First-principles data

## ZnSb (P21/c)
r2SCAN+rVV10 results
zz component of the Zn electric-field-gradient tensor in its principal axis system: 5.54 ×10²¹ V/m²
Zn-site field-gradient asymmetry parameter: 0.57
unsigned quadrupole coupling constant (QCC) of Zn: 16.3 MHz
highest zero-field quadrupole resonance frequency of the Zn nuclei: 4.64 MHz
zz component of the Sb electric-field-gradient tensor in its principal axis system: 28.2 ×10²¹ V/m²
Sb-site field-gradient asymmetry parameter: 0.58